First-principles data

[DFT (r2SCAN)] Co₃Sn₂ (P4/mmm): density = 9.421 g/cm³, mean distance to the nearest neighbour = 2.646 Å, lattice constant a = 3.100 Å, lattice constant c = 15.19 Å, mean distance from the Sn site to its 8 nearest neighbours = 2.702 Å
[SevenNet-0 (machine-learned potential)] AgPt₅Ta₂ (P4/mmm): lowest optical phonon at the zone centre (negative if imaginary) = 46.70 cm⁻¹
[DFT (r2SCAN)] LiS₂Sm (R-3m): quadrupole coupling size (S) = 0.561 MHz, highest NQR line (S) = 0.281 MHz
[DFT (r2SCAN)] Sc6AsS5 (C2/m), (010) surface, ending in Sc2S2 over Sc2AsS: surface energy = 1.09 J/m²